Calculated properties

Phosphorus substituting for selenium (P_{Se}) in trigonal ZrTiS3Se (space group P3m1, no. 156) (1 of 4 replaced) was studied in HSE06, where its theoretical electronic gap between occupied and empty levels equals 0.000 eV. Within PBEsol, a neutral oxygen vacancy (V_{O}) in orthorhombic Ca3GeO (space group Imma, no. 74) (supercell size: 30 atoms) is found to have a theoretical electronic gap between occupied and empty levels of 0.196 eV. Phosphorus substituting for oxygen (P_{O}) (2-fold site) in orthorhombic lead titanium oxide (space group Cmm2, no. 35) ((110)-oriented, in-plane biaxial strain of -2.4%, 1 of 24 sites doped) was studied in HSE06, where its theoretical electronic gap between occupied and empty levels equals 1.248 eV, its net spin magnetic moment per cell equals 1 μB and its maximum site-projected spin moment equals 0.328 μB. Indium substituting for cadmium (In_{Cd}) in tetragonal CdHgTe2 (space group P-4m2, no. 115) (25% In substitution) was studied in r2SCAN, where its theoretical electronic gap between occupied and empty levels equals 0.000 eV. Indium substituting for tin (In_{Sn}) in orthorhombic barium orthostannate (space group Pbam, no. 55) (1 of 4 replaced) was studied in B3LYP, where its theoretical electronic gap between occupied and empty levels equals 0.000 eV. Carbon substituting for germanium (C_{Ge}) in tetragonal SnSiGe2 (space group P-4m2, no. 115) (1 of 16 replaced) was studied in PBEsol, where its theoretical electronic gap between occupied and empty levels equals 0.000 eV. Within HSEsol, chlorine substituting for fluorine (Cl_{F}) (next to 2 Co and 1 Mn) in orthorhombic MnCoF4 (space group Cmm2, no. 35) (1 of 16 replaced) is found to have a theoretical electronic gap between occupied and empty levels of 3.872 eV, a net spin magnetic moment per cell of 0.000 μB and a maximum site-projected spin moment of 4.646 μB. Within revPBE, Bi substituting for Se in Zn2SeTe (space group R3m) (25% Bi) is found to have a theoretical electronic gap between occupied and empty levels of 0.000 eV. Indium substituting for cadmium (In_{Cd}) in orthorhombic CdZnO2 (space group Pmm2, no. 25) ((100) biaxial strain ε∥ = +1% (ordered-cell indexing), 10% In) was studied in PBEsol+D3(BJ), where its theoretical electronic gap between occupied and empty levels equals 0.000 eV. Nitrogen substituting for carbon (N_{C}) (next to 1 Si) in trigonal PbSiC2 (space group P3m1, no. 156) (25% N substitution) was studied in HSEsol (remark: doubtful: the step to a band edge, which was taken from another method's bands, may not hold here), where its theoretical electronic gap between occupied and empty levels equals 0.000 eV. A neutral silicon vacancy (V_{Si}) in orthorhombic Ge7Si (space group Amm2, no. 38) (supercell size: 32 atoms) was studied in PBEsol, where its theoretical electronic gap between occupied and empty levels equals 0.000 eV.